compound & space group & method & result \\
\hline
C$_{28}$H$_{32}$CdN$_{2}$O$_{4}$P$_{2}$S$_{4}$ & P-1 & r2SCAN+rVV10 & sulfur 3p occupation number per atom 4.7; S 3p-band center vs. VBM (occupied states) -1.72 eV \\
LaRuGa4 & Cmcm & r²SCAN & gallium 4s occupation number per atom 1.1; Ga 4s-band center vs. E$_{F}$ (occupied states) -6.12 eV; gallium 4p occupation number per atom 1.9; Ga 4p-band center vs. E$_{F}$ (occupied states) -3.11 eV \\
Ni-Rh-Pt-Al compound NiRh$_{2}$PtAl$_{4}$ & R-3m & r²SCAN & aluminum 3p occupation number per atom 2.2; Al 3p-band center vs. E$_{F}$ (occupied states) -4.84 eV \\
ZnVSF5 & P-1 & r2SCAN+U & zinc 3d occupation number per atom 9.9; Zn 3d-band center vs. VBM (occupied states) -5.55 eV; vanadium 3d occupation number per atom 2.8; V 3d-band center vs. VBM (occupied states) -3.51 eV; sulfur 3p occupation number per atom 4.2; S 3p-band center vs. VBM (occupied states) -2.72 eV \\